At the PET-OMAD-S (machine-learned potential) level, cubic BaLi$_{3}$ (space group Fm-3m) shows a highest zone-centre vibration of the computed cell of 225.1 cm⁻¹.